Calculated properties

* amorphous C84H16 at 2.665 g/cm³: r²SCAN+rVV10 (remark: a learned potential made the glass; the glass is under strong stress) lattice vibrational entropy at room temperature 0.494 k_B per atom, zero point energy EZP 195 meV atom⁻¹
* SiOxNy glass (O:N = 80:20): r²SCAN+rVV10 (remark: a learned potential made the glass) lattice vibrational entropy at room temperature 1.53 k_B per atom, zero point energy EZP 106 meV atom⁻¹
* Fe₀.₇₁Co₀.₁₈Nb₀.₁₁ glass: DFT-r2SCAN (remark: a learned potential made the glass; some cells are partly ordered) lattice vibrational entropy at room temperature 3.72 k_B per atom, zero point energy EZP 34.9 meV atom⁻¹
* Ge₀.₂Si₀.₂Sb₀.₂₉Te₀.₃₁ glass: r²SCAN+rVV10 (remark: a learned potential made the glass) lattice vibrational entropy at room temperature 4.92 k_B per atom, zero point energy EZP 28.2 meV atom⁻¹
* amorphous Ta61Ti28Hf11 oxide: r²SCAN+rVV10 (remark: a learned potential made the glass) lattice vibrational entropy at room temperature 2.36 k_B per atom, zero point energy EZP 72.3 meV atom⁻¹
* amorphous In67Sn33 oxide: r²SCAN+rVV10 (remark: a learned potential made the glass) lattice vibrational entropy at room temperature 2.60 k_B per atom, zero point energy EZP 63.1 meV atom⁻¹
* Si₀.₅₇B₀.₂₃La₀.₂O₁.₇₈₅ glass: r²SCAN+rVV10 (remark: a learned potential made the glass) lattice vibrational entropy at room temperature 1.95 k_B per atom, zero point energy EZP 99.7 meV atom⁻¹
* amorphous Si73H27 at 2.090 g/cm³: r²SCAN+rVV10 (remark: a learned potential made the glass) lattice vibrational entropy at room temperature 2.02 k_B per atom, zero point energy EZP 99.2 meV atom⁻¹
* amorphous Si74P26 oxide: r²SCAN+rVV10 (remark: a learned potential made the glass; the cells have voids) lattice vibrational entropy at room temperature 1.73 k_B per atom, zero point energy EZP 105 meV atom⁻¹
* Ag₀.₁₁Se₀.₆S₀.₂₉ glass: r²SCAN+rVV10 (remark: a learned potential made the glass) lattice vibrational entropy at room temperature 5.00 k_B per atom, zero point energy EZP 28.1 meV atom⁻¹
* Ge₀.₃₉Sb₀.₂₈Te₀.₁₃Se₀.₂ glass: r²SCAN+rVV10 (remark: a learned potential made the glass) lattice vibrational entropy at room temperature 5.11 k_B per atom, zero point energy EZP 24.0 meV atom⁻¹
* Fe₀.₆₂W₀.₀₅B₀.₃₃ glass: DFT-r2SCAN (remark: a learned potential made the glass) lattice vibrational entropy at room temperature 2.69 k_B per atom, zero point energy EZP 56.3 meV atom⁻¹
* amorphous Si78Al14B8 oxynitride with 14% N: r²SCAN+rVV10 (remark: a learned potential made the glass) lattice vibrational entropy at room temperature 1.59 k_B per atom, zero point energy EZP 106 meV atom⁻¹
* Al₀.₄₃Ge₀.₄₂Si₀.₁Ga₀.₀₅O₁.₇₆ glass: r²SCAN+rVV10 (remark: a learned potential made the glass) lattice vibrational entropy at room temperature 1.95 k_B per atom, zero point energy EZP 86.1 meV atom⁻¹
* amorphous Zr76Si24 oxynitride with 32% N: r²SCAN+rVV10 (remark: a learned potential made the glass) lattice vibrational entropy at room temperature 2.07 k_B per atom, zero point energy EZP 77.6 meV atom⁻¹
* Ni₀.₅₇Ta₀.₄₃ glass: DFT-r2SCAN (remark: a learned potential made the glass) lattice vibrational entropy at room temperature 4.19 k_B per atom, zero point energy EZP 30.3 meV atom⁻¹